Simulation summary

## AcBeGeH in P3m1
r²SCAN results
calculated bandgap: 0.84 eV